Computed values

Pa3RhPt2P3 [P-6m2] / r2SCAN / cell volume V 168.1 Å³ / number of formula units Z 1
HoMgHO2 [R3m] / r2SCAN / volume of the unit cell (hexagonal axes, 15 atoms) 189.6 Å³ / volume per atom 12.64 Å³
yttrium orthoniobate [P21] / PBE / conventional cell volume (12 atoms) 147.3 Å³ / volume per atom 12.27 Å³
CuZnHgBS4 [I-4] / HSE06 / unit cell volume 288.0 Å³ / number of formula units Z 2